Simulation summary

half-Heusler TaIrGe, element: Ge | PBEsol, harmonic | PBEsol first phonon gap edge ratio (upper/lower, 1 if gapless) 1.06 | phonon zero-point energy (ZPE) with the PBEsol functional 31.3 meV atom⁻¹ | harmonic lattice entropy at 298 K from PBEsol phonons 97.2 J/(mol K) | mean vibration frequency ⟨ω⟩ of germanium atoms with the PBEsol functional 193 cm⁻¹ | mean force constant of Ge (PBEsol) 166 N/m | one-dimensional root mean square displacement of germanium atoms at 0 K (PBEsol) 0.0363 angstrom
indium sulfide (In2S3) in Imm2, no. 44, element: In | PBEsol, harmonic | PBEsol first phonon gap edge ratio (upper/lower, 1 if gapless) 1.64 | phonon zero-point energy (ZPE) with the PBEsol functional 34.8 meV atom⁻¹ | harmonic lattice entropy at 298 K from PBEsol phonons 174.0 J/(mol K) | constant-volume heat capacity at 298 K (PBEsol, harmonic approximation) 114.5 J/(mol K) | mean vibration frequency ⟨ω⟩ of indium atoms with the PBEsol functional 120 cm⁻¹ | one-dimensional root mean square displacement of indium atoms at 298 K (PBEsol) 0.131 angstrom; vs experiment: In2S3 (I41/amd): standard entropy = 163.6 J/(mol K) (298.15 K), heat capacity = 118 J/(mol K) (298.15 K)